Computed values

| formula | symmetry | functional | result |
|---|---|---|---|
| tetragonal YPO4 | - | r2SCAN | unit cell volume (24 atoms) 287.0 Å³ |
| GeRu2O5 | P-1 | r2SCAN | unit cell volume (Z = 4) 358.1 Å³ |
| CrN | P-6m2 | SevenNet-l3i5 (machine-learned potential) | unit cell volume (Z = 1) 16.18 Å³ |
| MgCN2 | Pnma | r2SCAN+rVV10 | unit cell volume (Z = 4) 167.0 Å³ |
| Mg2HgSe3 | Cc | HSEsol | unit cell volume (24 atoms) 639.6 Å³; volume per atom 26.65 Å³ |
| LiYbSn | P-6m2 | PBEsol | unit cell volume 209.7 Å³; number of atoms in the cell 9 |
| BiAl2O3F3 | Pnma | r2SCAN+D4 | unit cell volume 411.5 Å³; number of atoms in the cell 36 |
| NaCuHfTe2S | Cmcm | r2SCAN | unit cell volume 581.8 Å³; number of formula units Z 4; volume per atom 24.24 Å³ |
| Ba3Pb2Ge2 | Immm | r2SCAN | unit cell volume (14 atoms) 506.9 Å³ |
| Rb3Ag2CoCl9 | P-3m1 | r2SCAN+U+rVV10 | unit cell volume (15 atoms) 375.5 Å³ |
| InGa2Al3Sb2P4 | P1 | r2SCAN | unit cell volume (Z = 1) 286.0 Å³ |
| IrIn | Pm-3m | LDA | unit cell volume 32.59 Å³; number of atoms in the cell 2 |
| Li2Mg2O3 | R-3m | r2SCAN | unit cell volume (hexagonal axes) 362.0 Å³; number of atoms in the cell 42 |
| Sc5SiTe5 | C2/m | r2SCAN+rVV10 | unit cell volume (Z = 2) 575.3 Å³ |
| stannite-type Cu2CdSiTe4 | - | PBEsol | unit cell volume (16 atoms) 435.6 Å³ |
| Rb2Tl3PuO6 | C2/m | r2SCAN | unit cell volume (Z = 2) 488.9 Å³; volume per atom 20.37 Å³ |
| ordered Mg0.75Zn0.25O | Pmmm | PBEsol | unit cell volume 75.51 Å³; number of atoms in the cell 8; volume per atom 9.439 Å³ |
| Ce4Ge2Bi | I-42d | r2SCAN+rVV10 | unit cell volume (28 atoms) 817.3 Å³; volume per atom 29.19 Å³ |
| Ge(NH2)2 | C2/c | r2SCAN+rVV10 | unit cell volume 264.3 Å³; number of atoms in the cell 28; volume per atom 9.440 Å³ |
| Bi-V | - | PET-OMAD-S (machine-learned potential) | unit cell volume 59.77 Å³; number of atoms in the cell 2 |
| IrRhPt2O8 | Pmmm | PBE | unit cell volume (Z = 1) 132.6 Å³ |
| FePt6Cd | P4/mmm | PBEsol | unit cell volume (Z = 1) 120.2 Å³ |
| ordered TaW1.5Mo0.5N3 | Amm2 | PBE | unit cell volume (24 atoms) 252.9 Å³ |
| BaCaBiPO6 | R3 | HSE06 | unit cell volume (hexagonal axes, 30 atoms) 385.5 Å³ |
| rock salt EuS | - | HSE06+D3 | unit cell volume (Z = 4) 201.1 Å³; volume per atom 25.14 Å³ |
| GaB5N3P3 | P3m1 | GFN1-xTB (tight binding) | unit cell volume (12 atoms) 122.7 Å³; volume per atom 10.22 Å³ |
| SnGeO4 | P-421m | MACE-MPA-0+D3(BJ) (machine-learned potential) | unit cell volume 131.1 Å³; number of formula units Z 2 |
| ordered Sc0.75Ga0.25N | P4/mmm | PET-MAD-S 1.6 (machine-learned potential) | unit cell volume 87.11 Å³; number of atoms in the cell 8 |
| CePaN2Se | I4mm | r2SCAN | unit cell volume (10 atoms) 188.5 Å³; volume per atom 18.85 Å³ |
| Sr2TaN3 | Cmc21 | r2SCAN | unit cell volume (Z = 4) 451.4 Å³ |
| ordered Sr0.5Ca0.5As2 | C2/m | r2SCAN | unit cell volume 297.9 Å³; number of atoms in the cell 12 |
| orthorhombic NiGe | Pnma | PBEsol | unit cell volume 104.9 Å³; number of formula units Z 4 |